Formula & Space group & Case & Theory & Surface IP [eV] \\
\hline
(001) monoclinic C4H4BrCsN2O3 surface & P21/c & outermost layer H, subsurface O, from the bulk band edges & HSE06 & 6.59 \\